Computed values

Task: estimate the r2SCAN+U+rVV10 result for the (0001) CdI2-type vanadium dichloride surface (space group P-3m1) (top layer Cl, then V).
Answer: magnetic moment within the atomic spheres of the uppermost V atoms 2.48 Bohr magnetons

Task: estimate the DFT-HSE06 result for Ga2AlN2P (space group P6_3mc).
Answer: calculated bandgap 0.00 eV

Q: What does LAK give for Ti4C (space group I4_1/amd) (on the lattice of V4C)?
A: The calculated bandgap is 0.00 eV.

Task: estimate the DFT-r2SCAN result for ZnTa2N4 (space group Fd-3m).
Answer: bandgap pressure coefficient αP -7.0 meV/GPa, calculated hydrostatic deformation potential of the gap (dE_g/dlnV) 1.56 eV, calculated derivative of the smallest direct gap with respect to ln V 1.56 eV and B 223 GPa

Task: estimate the r2SCAN+rVV10 with HSE06 band edges result for the TiN(100)/monolayer GaS junction (remark: this method failed a lab check: a barrier's change between two contacts, against spectra).
Answer: Schottky barrier to the conduction band 0.254 eV and Schottky barrier to the valence band 3.02 eV

Q: What does DFT-HSE06 give for TaRh2Zn (space group I4/mmm)?
A: The minimum optical phonon frequency ω_min at the Γ point (imaginary modes negative) is 133.1 cm^-1.

Q: What does BEEF-vdW give for BaGa (space group R-3m) (+3% uniaxial strain along [11-20])?
A: The volume per atom is 41.2 A^3/atom.

Q: What does DFT-r2SCAN give for hexagonal lithium zinc antimonide (at 300 K)?
A: The lattice thermal conductivity κL in the a direction is 2.0 W/mK, the κ_lat (b axis) is 2.0 W/mK and the κL,c is 2.4 W/mK.